crystal & symmetry & functional & result \\
\hline
CoPd2Se2 & Ibam, no. 72 & r²SCAN & C11 166 GPa; C12 72.5 GPa; C13 75.6 GPa; C22 160 GPa; C23 84.2 GPa; C33 196 GPa \\
C32H28Co3N6O10 & P-1, no. 2 & r²SCAN+rVV10 & C24 -6.8 GPa; C25 -2.4 GPa; C26 -3.9 GPa; C34 -0.7 GPa; C35 -6.5 GPa; C36 -1.8 GPa \\
Mn2Au3 & I4/mmm & r²SCAN & C11 137 GPa; C12 126 GPa; C13 105 GPa; C33 204 GPa; C44 61.2 GPa; C66 85.8 GPa \\
Hf & R-3m & r²SCAN & C11 194 GPa; C12 76.3 GPa; C13 60.9 GPa; C33 202 GPa; C44 51.3 GPa; C14 6.8 GPa \\
Y8AsP3Te4 & R-3m, no. 166 & r²SCAN+rVV10 & C11 142 GPa; C12 37.3 GPa; C13 52.9 GPa; C33 128 GPa; C44 64.2 GPa; C14 -21.8 GPa \\
Mg6Sb5 & R-3c & r²SCAN+rVV10 & C11 52.7 GPa; C12 42.0 GPa; C13 34.2 GPa; C33 75.7 GPa; C44 9.2 GPa; C14 -6.3 GPa \\
spinel HgAl2Se4 & - & r²SCAN & C11 87.3 GPa; C12 62.4 GPa; C44 45.9 GPa \\
RePCl9 & P-1 & r²SCAN+rVV10 & C24 -0.3 GPa; C25 0.9 GPa; C26 -1.7 GPa; C34 2.9 GPa; C35 2.6 GPa; C36 1.9 GPa \\
Ag3(PO4)2 & P-1 & r²SCAN & C44 24.9 GPa; C55 21.0 GPa; C66 42.0 GPa; C14 -9.8 GPa; C15 18.6 GPa; C16 -8.5 GPa \\
Ag6AuSb & P4/mmm, no. 123 & r²SCAN & C11 143 GPa; C12 70.4 GPa; C13 85.9 GPa; C33 119 GPa; C44 31.1 GPa; C66 8.7 GPa \\
Fe3Al2Ge & P63/mmc & r²SCAN & C11 266 GPa; C12 96.4 GPa; C13 66.1 GPa; C33 299 GPa; C44 53.9 GPa \\
TaCo5 & Cmmm, no. 65 & r²SCAN & C44 151 GPa; C55 157 GPa; C66 152 GPa \\
YPTeS3 & P-1, no. 2 & r²SCAN+rVV10 & C45 0.1 GPa; C46 -2.4 GPa; C56 3.1 GPa \\
C15H13MnNO5 & P-1, no. 2 & r²SCAN+rVV10 & C11 29.7 GPa; C12 10.4 GPa; C13 14.1 GPa; C22 37.4 GPa; C23 26.1 GPa; C33 72.9 GPa \\
Sr2Sc2Bi2S & I4/mmm & r²SCAN+rVV10 & C11 115 GPa; C12 26.5 GPa; C13 19.2 GPa; C33 92.7 GPa; C44 18.7 GPa; C66 14.2 GPa \\
Al2P4S13 & P-1 & r²SCAN+rVV10 & C44 13.7 GPa; C55 16.6 GPa; C66 14.3 GPa; C14 -1.0 GPa; C15 10.8 GPa; C16 -2.3 GPa \\
MgAu2(SO4)4 & Fdd2, no. 43 & r²SCAN & C44 12.7 GPa; C55 30.4 GPa; C66 22.7 GPa \\
Ir2SnP & P21/c & r²SCAN & C44 75.9 GPa; C55 76.4 GPa; C66 66.9 GPa; C15 9.2 GPa; C25 21.2 GPa; C35 11.9 GPa \\
Ca5SnS6 & C2/m, no. 12 & r²SCAN & C11 110 GPa; C12 32.2 GPa; C13 40.4 GPa; C22 110 GPa; C23 40.3 GPa; C33 101 GPa \\
Sr2GaSbP & P2_1/m, no. 11 & r²SCAN+rVV10 & C44 18.8 GPa; C55 14.5 GPa; C66 19.1 GPa; C15 5.3 GPa; C25 0.3 GPa; C35 -0.9 GPa \\
Sr4OCl6 & P6_3mc, no. 186 & r²SCAN+rVV10 & C11 68.9 GPa; C12 34.1 GPa; C13 27.5 GPa; C33 60.5 GPa; C44 15.5 GPa \\
Ba2LaVO6 & Fm-3m & r²SCAN & C11 257 GPa; C12 77.7 GPa; C44 34.6 GPa \\
Sc4Ru7Ge6 & Im-3m, no. 229 & r²SCAN & C11 288 GPa; C12 118 GPa; C44 83.8 GPa \\
Zr3MoMn8 & P1 & r²SCAN & C44 76.3 GPa; C55 74.8 GPa; C66 78.2 GPa; C14 -4.9 GPa; C15 -1.7 GPa; C16 2.1 GPa \\